Calculated properties

crystal; space group; system; functional; remark; result
sarcopside-type cobalt phosphate; -; -; r2SCAN+U; -; "rms displacement along one axis at 298 K (Co) 0.078 Å; rms displacement along one axis at 298 K (P) 0.067 Å; rms displacement along one axis at 298 K (O) 0.086 Å"
AuCu₂Al₃; #123; -; HSEsol; -; density of states within about 0.2 eV of the Fermi level 0.146 states/eV per atom
TbN(100) on top of GaSb(110); -; -; r2SCAN+rVV10 with HSE06 band edges; 4f levels left out; "valence offset (film less substrate) -0.82 eV; conduction offset (film less substrate) -0.71 eV"
Ba3YTi2O8; P-1; -; DFT-HSE06; -; sizes of the largest moments within atomic spheres (Ti) 0.46 μB
Na₂NiBeGa₄As₃; #160; -; r2SCAN, harmonic; -; "lowest optical phonon at Γ (negative if imaginary) by r2SCAN 38 cm⁻¹; highest phonon at Γ without the LO shift by r2SCAN 512 cm⁻¹; lowest phonon among the waves that double the cell (negative if imaginary) by r2SCAN 14 cm⁻¹; most imaginary phonon (negative, or 0 if there is none) by r2SCAN 0 cm⁻¹; top of the phonon spectrum by r2SCAN 544 cm⁻¹; mean phonon frequency by r2SCAN 184 cm⁻¹"
BaSiN₂; #64; point defect V(N), 8f (0, 0.1, 0.42), growth conditions giving the lowest defect formation energy; r2SCAN with HSE06 band edges; -; "formation energy with Fermi level at valence band top (charge +3) -1.47 eV; formation energy with Fermi level at valence band top (charge +2) -1.25 eV; formation energy with Fermi level at valence band top (charge +1) -0.62 eV; formation energy with Fermi level at valence band top (charge 0) 2.38 eV; formation energy with Fermi level at valence band top (charge -1) 5.57 eV; formation energy with Fermi level at valence band top (charge -2) 9.73 eV"
LiSmGe; #189; -; DFT-r2SCAN; -; "nearest neighbours (Li–Ge) 2.73 Å; nearest neighbours (Sm–Ge) 3.03 Å"
Ca₃Au₂Si₃; #63; -; DFT-r2SCAN; -; bulk modulus 49 GPa